Calculated properties

We ran r2SCAN on a dilute Ga solute in CoNi3Si4 (space group P21/m) (remark: it replaces Si) and found that its solution energy referenced to the solute chemical potential at saturation is 0.28 eV and its solute-induced volume change is 2.4 Å³ per solute atom. We ran r2SCAN on CaPdAu₅ (space group I4̄m2, tetragonal) and found that its average interband dielectric loss factor ε″ over the 800–2500 nm band is 36.